WC gives SrCaN4 (space group C2) a unit-cell volume of 164.5 Å³, a number of formula units Z of 2 and a volume per atom of 13.71 Å³. r²SCAN gives Eu2AlH7 (space group C2/c) a unit-cell volume of 888.0 Å³ and a number of atoms in the cell of 80.